DFT results

- orthorhombic SiP2 [Pbam]: r2SCAN+rVV10 CV at 50 K 8.7 J/(mol K), CV at 100 K 24.6 J/(mol K), CV at 200 K 48.9 J/(mol K), CV at 298 K 60.6 J/(mol K), CV at 600 K 70.8 J/(mol K), CV at 1000 K 73.2 J/(mol K)
- SrSiN2 [#14]: DFT-r2SCAN CV at 50 K 13.2 J/(mol K), CV at 100 K 30.0 J/(mol K), CV at 200 K 53.2 J/(mol K), CV at 298 K 68.0 J/(mol K), CV at 600 K 88.4 J/(mol K), CV at 1000 K 95.2 J/(mol K)